Calculated properties

derived from AMSET without the carriers' screening of phonons (r2SCAN's bands fitted to HSE06's, with spin-orbit coupling), and from the phonons' Boltzmann equation (r2SCAN+rVV10) gives magnesium mercury telluride (Mg₂HgTe₃) (Imm2) (temperature: 600, bands: hse06, carriers: holes, doping: 19) a maximum p-type thermoelectric figure of merit at 600 K (κ_L scaled from 300 K) of 0.484.